| compound | symmetry | functional | result |
|---|---|---|---|
| K$_{2}$SrMgSb$_{2}$ | #26 | r²SCAN+rVV10 | conventional cell volume (12 atoms) 399.7 Å³ |
| NbO$_{2}$ | #14 | optB86b-vdW | unit cell volume (Z = 6) 212.9 Å³ |